Simulation summary

compound & symmetry & system & method & volume [Å³ per atom] \\
\hline
Nb$_{2}$Ru & P$\bar{3}$m1, no. 164 & at 4 GPa & HISS & 15.8 \\